First-principles data

crystal  symmetry  system  theory  remark  result  experiment
NiIr4Si2  R-3m, No. 166  +4.5% biaxial strain in the (0001) plane, other dimensions held  DFT-PBEsol  -  lowest zone-center optical phonon frequency (negative if imaginary) 81.17 1/cm  -
Cd3ZnS2Te2  P3m1  at 3 GPa  Stillinger-Weber (force field)  -  lowest zone-center optical phonon frequency (negative if imaginary) 44.63 1/cm  -
HfMgF6  R-3, No. 148  on the lattice of MgTiF6  DFT (LDA)  doubtful: it relaxed to a cell whose proportions differ from the given one's by over 8%  lowest zone-center optical phonon frequency (negative if imaginary) 124.2 1/cm  -
tetragonal KN3  I4/mcm  -  DFT (r2SCAN)  -  lowest zone-center optical phonon frequency (negative if imaginary) 103.2 1/cm; ε_∞ (isotropic average) 2.480; mean long-wavelength refractive index 1.575; optical anisotropy Δn (n_e − n_o) -0.222  electronic permittivity = 2.3, size of the birefringence = 0.14 (at 589 nm, approximate value)